First-principles data

Compound	Symmetry	Theory	Zero-point renormalization of the band gap at fixed lattice parameters (r2SCAN phonons) [meV]	Band gap renormalization at 300 K (fixed lattice, r2SCAN phonons) [meV]
MgNH	P4/nmm, #129	r2SCAN's harmonic phonons	-404	-529